Within MACE-MPA-0 (machine-learned potential), IrAgCu2 [P4/mmm] is found to have a lowest zone-centre optic mode frequency (negative when imaginary) of -27.77 cm^-1.
antifluorite Li2Se (+2% (111) biaxial strain) was studied in GGA-PBEsol, where its lowest zone-centre optic mode frequency (negative when imaginary) equals 263.4 cm^-1, its average κL at 300 K equals 8.081 W m⁻¹ K⁻¹, its κph(300 K) perpendicular to the c axis equals 7.875 W m⁻¹ K⁻¹, its c-axis κ_lat at 300 K equals 8.493 W m⁻¹ K⁻¹ and its directionally averaged lattice thermal conductivity at 300 K without isotope scattering equals 8.614 W m⁻¹ K⁻¹.
ordered GaSe0.625S0.375 [P3m1] was studied in PBE+D3(BJ), where its lowest zone-centre optic mode frequency (negative when imaginary) equals 13.95 cm^-1.
Within MACE-MPA-0 (machine-learned potential), intermetallic Ta2W3Nb [Cmm2] is found to have a lowest zone-centre optic mode frequency (negative when imaginary) of 47.38 cm^-1.
Within GGA-PBEsol, BAl2PAs2 [P3m1] is found to have a lowest zone-centre optic mode frequency (negative when imaginary) of 76.42 cm^-1.
Within GGA-PBEsol, MoSiC2 [R3m] is found to have a lowest zone-centre optic mode frequency (negative when imaginary) of 135.5 cm^-1.
Within GGA-PBEsol, intermetallic ScHfCu2 [P4/mmm] (+1% [100] uniaxial strain, lateral dimensions fixed) is found to have a lowest zone-centre optic mode frequency (negative when imaginary) of 106.9 cm^-1.
TaWN [P3m1] was studied in r²SCAN, where its lowest zone-centre optic mode frequency (negative when imaginary) equals 68.62 cm^-1.
Within PET-OMAD-S (machine-learned potential), ordered HgS0.5Se0.5 [P-4m2] (at the lattice parameters of Cd2SSe) is found to have a lowest zone-centre optic mode frequency (negative when imaginary) of 10.98 cm^-1.
Within GGA-PBEsol, ordered Ga0.5Al0.5As [P3m1] (pressurized to 4 GPa) is found to have a lowest zone-centre optic mode frequency (negative when imaginary) of 52.82 cm^-1, an average κL at 300 K of 30.24 W m⁻¹ K⁻¹, a κph(300 K) perpendicular to the c axis of 32.44 W m⁻¹ K⁻¹ and a directionally averaged lattice thermal conductivity at 300 K without isotope scattering of 30.62 W m⁻¹ K⁻¹. As measured, Ga0.5Al0.5As (alloy, F-43m) at ambient pressure has a thermal conductivity of 11 W/(m K) (alloy).
C [Fd-3m] (uniaxially strained by +0.8% along [001]) was studied in MEAM (force field), where its lowest zone-centre optic mode frequency (negative when imaginary) equals 720.9 cm^-1.
ordered In0.5Al0.5N [P3m1] was studied in GGA-PBEsol, where its lowest zone-centre optic mode frequency (negative when imaginary) equals 142.6 cm^-1, its average κL at 300 K equals 87.78 W m⁻¹ K⁻¹, its κph(300 K) perpendicular to the c axis equals 95.22 W m⁻¹ K⁻¹, its c-axis κ_lat at 300 K equals 72.90 W m⁻¹ K⁻¹ and its directionally averaged lattice thermal conductivity at 300 K without isotope scattering equals 88.69 W m⁻¹ K⁻¹.
Within DFT-LDA, intermetallic AgMo3 [Pm-3m] is found to have a lowest zone-centre optic mode frequency (negative when imaginary) of 158.2 cm^-1.
D022 Al3Ti (pressurized to 6 GPa) was studied in GGA-PBEsol, where its lowest zone-centre optic mode frequency (negative when imaginary) equals 218.8 cm^-1, its ρph(300 K) in the ab plane equals 8.381 μΩ cm, its c-axis resistivity due to electron-phonon scattering at 300 K equals 8.982 μΩ cm, its electron-phonon coupling parameter equals 0.148 and its electronic mean free path at T = 300 K equals 17.38 nm. Experiment gives Al3Ti (I4/mmm) a resistivity of 20 μΩ cm (film, approximate value).
NaPF6 [Fm-3m] (+1.5% (001) biaxial strain) was studied in GGA-PBEsol, where its lowest zone-centre optic mode frequency (negative when imaginary) equals -31.21 cm^-1.
intermetallic LaHg2 [P6/mmm] was studied in GGA-PBEsol, where its lowest zone-centre optic mode frequency (negative when imaginary) equals 46.99 cm^-1.
Within r²SCAN, intermetallic TiW2 [I4/mmm] is found to have a lowest zone-centre optic mode frequency (negative when imaginary) of 145.5 cm^-1.
AlInAsP [Pmm2] (at the lattice parameters of InGaAsP) was studied in DFT-LDA, where its lowest zone-centre optic mode frequency (negative when imaginary) equals 78.82 cm^-1.
Within GGA-PBEsol, InSc2N3 [P3m1] is found to have a lowest zone-centre optic mode frequency (negative when imaginary) of 83.52 cm^-1, an average κL at 300 K of 46.63 W m⁻¹ K⁻¹, a κph(300 K) perpendicular to the c axis of 58.16 W m⁻¹ K⁻¹, a c-axis κ_lat at 300 K of 23.59 W m⁻¹ K⁻¹ and a directionally averaged lattice thermal conductivity at 300 K without isotope scattering of 46.76 W m⁻¹ K⁻¹.
intermetallic PdMg [P4/mmm] was studied in GGA-PBEsol, where its lowest zone-centre optic mode frequency (negative when imaginary) equals 236.1 cm^-1.
Within DFT-LDA, PbSiGe2 [P-4m2] is found to have a lowest zone-centre optic mode frequency (negative when imaginary) of 50.74 cm^-1.
Within PET-MAD-S 1.6 (machine-learned potential), titanium niobium carbide (TiNbC) [P3m1] is found to have a lowest zone-centre optic mode frequency (negative when imaginary) of 195.6 cm^-1.
Within GGA-PBEsol, wurtzite ZnS [P63mc] (uniaxially strained by +0.5% along [0001]) is found to have a lowest zone-centre optic mode frequency (negative when imaginary) of 68.94 cm^-1.
Within PET-OMAD-S (machine-learned potential), HgS [P63mc] is found to have a lowest zone-centre optic mode frequency (negative when imaginary) of 18.29 cm^-1.